Simulation summary

Compound & Space group & Method & Result \\
\hline
B2 MgY & - & HSE12+SOC & unit cell volume (2 atoms) 55.46 Å³ \\
HfV$_{2}$H$_{4}$ & I4$_{1}$/a & PET-OMat-S (machine-learned potential) & unit cell volume 229.4 Å³; number of formula units Z 4 \\
Ta$_{3}$Nb$_{3}$Pt$_{2}$ & Pmm2 & DFT (LDA) & unit cell volume 132.5 Å³; number of formula units Z 1; volume per atom 16.57 Å³ \\
Cu$_{2}$CdI$_{4}$ & P-42m & DFT-PBEsol & unit cell volume 222.6 Å³; number of formula units Z 1 \\